α-AgGaO2 (R-3m) / PET-OMAD-S+D3(BJ) (machine-learned potential) / conventional cell volume (hexagonal axes) 140.1 Å³ / number of atoms in the cell 12
BiAlTe3 (P21/m) / DFT (LDA) / conventional cell volume 350.5 Å³ / number of formula units Z 2 / volume per atom 35.05 Å³
C15 CsBi2 / PET-OMat-S (machine-learned potential) / unit-cell volume 951.1 Å³ / number of atoms in the cell 24 / volume per atom 39.63 Å³
Cs2MgSn (Cmcm) / DFT-r2SCAN / unit cell volume (Z = 4) 721.8 Å³
Gd2TaNbO8 (P2) / DFT-PBEsol / cell volume 149.0 Å³ / number of formula units Z 1
Ba2AlTaO6 (Fm-3m) / r²SCAN+D3(BJ)-ATM / cell volume (40 atoms) 503.8 Å³ / volume per atom 12.59 Å³
VCo3 (P63/mmc) / revPBE / volume of the unit cell 264.2 Å³ / number of formula units Z 6 / volume per atom 11.01 Å³
GdRh3B (Pm-3m) / DFT-PBEsol / volume of the unit cell 72.14 Å³ / number of formula units Z 1 / volume per atom 14.43 Å³
Al4SnSiSe2 (I-4) / rSCAN / conventional cell volume (16 atoms) 401.0 Å³
LaZnGa (Imm2) / PET-OMat-S (machine-learned potential) / conventional cell volume 274.1 Å³ / number of formula units Z 4
HfMo2Se8 (P-3m1) / rev-vdW-DF2 / volume of the unit cell 315.4 Å³ / number of atoms in the cell 11
La3TlIn (Imm2) / PET-OMAD-S (machine-learned potential) / cell volume V (10 atoms) 306.3 Å³ / volume per atom 30.63 Å³
K4P3Br3 (Cm) / PET-OMAD-S (machine-learned potential) / unit cell volume 780.5 Å³ / number of formula units Z 2
NaAs (P4/mmm) / DFT-PBEsol / unit cell volume 39.28 Å³ / number of formula units Z 1
MnPd2Zn (Fm-3m) / DFT-PBEsol / unit-cell volume 224.2 Å³ / number of atoms in the cell 16
NaTePO5 (P-1) / DFT-PBEsol / volume of the conventional unit cell 213.7 Å³ / number of formula units Z 2 / volume per atom 13.36 Å³